Calculated properties

r2SCAN+U gives GaCrF6 in #148 (at 300 K) an intragranular κ_lat along the a axis (grain size 100 nm) of 8.1 W m⁻¹ K⁻¹, a phonon thermal conductivity in the b direction inside one 100 nm grain of 8.1 W m⁻¹ K⁻¹ and a c-axis κph within one 100 nm crystallite of 12 W m⁻¹ K⁻¹.
r2SCAN+rVV10 predicts that diindium triselenide in #12 (at 300 K) has an intragranular κ_lat along the a axis (grain size 100 nm) of 0.82 W m⁻¹ K⁻¹, a phonon thermal conductivity in the b direction inside one 100 nm grain of 0.64 W m⁻¹ K⁻¹ and a c-axis κph within one 100 nm crystallite of 0.74 W m⁻¹ K⁻¹.
r2SCAN+U gives 4H-BaMnO3 in P63/mmc (at 600 K) an intragranular κ_lat along the a axis (grain size 100 nm) of 2.5 W m⁻¹ K⁻¹, a phonon thermal conductivity in the b direction inside one 100 nm grain of 2.5 W m⁻¹ K⁻¹ and a c-axis κph within one 100 nm crystallite of 3.1 W m⁻¹ K⁻¹.
r2SCAN+rVV10 predicts that Ba2SrGa2As4 in #12 (at 300 K) has an intragranular κ_lat along the a axis (grain size 100 nm) of 1.1 W m⁻¹ K⁻¹, a phonon thermal conductivity in the b direction inside one 100 nm grain of 2.2 W m⁻¹ K⁻¹ and a c-axis κph within one 100 nm crystallite of 0.91 W m⁻¹ K⁻¹.